{"compound": "ErAgP2Se6", "space_group": "P-31c", "method": "r²SCAN+rVV10", "mean Bader charge on silver atoms [e]": 0.36, "mean Bader charge on erbium atoms [e]": 1.88, "mean Bader charge on phosphorus atoms [e]": 0.43, "mean Bader charge on selenium atoms [e]": -0.52}
{"compound": "Na3CaIn3Cl8", "space_group": "R-3m", "method": "r²SCAN+rVV10", "mean Bader charge on sodium atoms [e]": 0.88, "mean Bader charge on calcium atoms [e]": 1.58, "mean Bader charge on indium atoms [e]": 0.78, "mean Bader charge on chlorine atoms [e]": -0.82}
{"compound": "PdAgAl2", "space_group": "Fm-3m", "method": "r²SCAN", "mean Bader charge on palladium atoms [e]": -1.94, "mean Bader charge on silver atoms [e]": -1.17, "mean Bader charge on aluminum atoms [e]": 1.56}
{"compound": "Fr2NaBiI6", "space_group": "Fm-3m", "method": "r²SCAN+rVV10", "mean Bader charge on francium atoms [e]": 0.86, "mean Bader charge on sodium atoms [e]": 0.86, "mean Bader charge on bismuth atoms [e]": 1.24, "mean Bader charge on iodine atoms [e]": -0.64}
{"compound": "SrNiSn3", "space_group": "Pmn21", "method": "r²SCAN", "mean Bader charge on strontium atoms [e]": 1.33, "mean Bader charge on nickel atoms [e]": -0.63, "mean Bader charge on tin atoms [e]": -0.24}
{"compound": "CsLiCeBr6", "space_group": "P-31c", "method": "r²SCAN+rVV10", "mean Bader charge on cesium atoms [e]": 0.88, "mean Bader charge on lithium atoms [e]": 0.91, "mean Bader charge on cerium atoms [e]": 2.06, "mean Bader charge on bromine atoms [e]": -0.64}
{"compound": "LaNbO4", "space_group": "P2/c", "method": "r²SCAN", "mean Bader charge on lanthanum atoms [e]": 2.23, "mean Bader charge on niobium atoms [e]": 2.80, "mean Bader charge on oxygen atoms [e]": -1.26}
{"compound": "Fe8Ge2B3", "space_group": "Pmmn", "method": "r²SCAN", "mean Bader charge on iron atoms [e]": 0.35, "mean Bader charge on germanium atoms [e]": -0.44, "mean Bader charge on boron atoms [e]": -0.63}
{"compound": "C11H13CuN5O4", "space_group": "P-1", "method": "r²SCAN+rVV10", "mean Bader charge on copper atoms [e]": 1.20, "mean Bader charge on carbon atoms [e]": 0.78, "mean Bader charge on oxygen atoms [e]": -1.22, "mean Bader charge on nitrogen atoms [e]": -1.32, "mean Bader charge on hydrogen atoms [e]": 0.13}
{"compound": "Sc4NiGa12", "space_group": "Im-3m", "method": "r²SCAN", "mean Bader charge on scandium atoms [e]": 1.45, "mean Bader charge on nickel atoms [e]": -0.57, "mean Bader charge on gallium atoms [e]": -0.44}
{"compound": "NaAg4F5", "space_group": "I4/m", "method": "r²SCAN", "mean Bader charge on sodium atoms [e]": 0.90, "mean Bader charge on silver atoms [e]": 0.72, "mean Bader charge on fluorine atoms [e]": -0.76}
{"compound": "Sc2Fe2Ge2C", "space_group": "C2/m", "method": "r²SCAN", "mean Bader charge on scandium atoms [e]": 1.63, "mean Bader charge on iron atoms [e]": 0.23, "mean Bader charge on germanium atoms [e]": -1.01, "mean Bader charge on carbon atoms [e]": -1.70}
{"compound": "BaLu2Si3O10", "space_group": "P21/m", "method": "r²SCAN", "mean Bader charge on barium atoms [e]": 1.67, "mean Bader charge on lutetium atoms [e]": 2.27, "mean Bader charge on silicon atoms [e]": 3.32, "mean Bader charge on oxygen atoms [e]": -1.62}
{"compound": "Y3InO", "space_group": "P4/nmm", "method": "r²SCAN", "mean Bader charge on indium atoms [e]": -2.11, "mean Bader charge on oxygen atoms [e]": -1.55}
{"compound": "Cs2FeCl5", "space_group": "P21/c", "method": "r²SCAN+U+rVV10", "mean Bader charge on cesium atoms [e]": 0.88, "mean Bader charge on iron atoms [e]": 1.62, "mean Bader charge on chlorine atoms [e]": -0.67}
{"compound": "HgNi2TeO6", "space_group": "R3", "method": "r²SCAN+U", "mean Bader charge on mercury atoms [e]": 1.13, "mean Bader charge on nickel atoms [e]": 1.35, "mean Bader charge on tellurium atoms [e]": 3.32, "mean Bader charge on oxygen atoms [e]": -1.19}